{"compound": "Tl3NpBr6", "space_group": "P2_1/c, monoclinic", "method": "r2SCAN+U", "⟨q_Bader⟩(Tl) [e]": 0.72, "⟨q_Bader⟩(Np) [e]": 1.99, "⟨q_Bader⟩(Br) [e]": -0.69}
{"compound": "Zr10In3Bi3", "space_group": "P-62m, hexagonal", "method": "r2SCAN", "⟨q_Bader⟩(Zr) [e]": 0.98, "⟨q_Bader⟩(In) [e]": -1.63, "⟨q_Bader⟩(Bi) [e]": -1.64}